Computed values

InGaSSe in #160, two-dimensional structure, 1 monolayer by MACE-MPA-0+D3(BJ) (machine-learned potential) → cleavage energy 0.3 J/m²